When Ti2V3Ru2Cd3 intermetallic (#123) is calculated with DFT-r2SCAN, the volume of the conventional unit cell is 161.7 Å³, the number of formula units Z is 1 and the volume per atom is 16.17 Å³.
We ran SCAN on LiSr4B3N6 (#229) and found that its unit cell volume is 412.0 Å³ and its number of atoms in the cell is 28.
When the cesium manganese hydride Cs3Mn2H9 (#194) is calculated with DFT-r2SCAN, the unit cell volume is 548.8 Å³ and the number of atoms in the cell is 28.
When Ba3GeBr2 (Immm) is calculated with DFT-PBEsol, the volume of the unit cell is 445.0 Å³, the number of formula units Z is 2 and the volume per atom is 37.08 Å³.
We ran DFT-PBE on Ce3NbP5 (P63/mcm) and found that its cell volume V (Z = 2) is 350.8 Å³.
When YTiRuO6 (P21/c) is calculated with DFT-r2SCAN, the conventional cell volume is 410.0 Å³, the number of atoms in the cell is 36 and the volume per atom is 11.39 Å³.
When In5Ga3Se8 (P3m1) is calculated with MACE-MPA-0+D3(BJ) (machine-learned potential), the cell volume V is 451.7 Å³ and the number of formula units Z is 1.
We ran DFT-r2SCAN on tetragonal tungsten bronze Ba3Ta5O15 and found that its unit cell volume (Z = 2) is 635.7 Å³.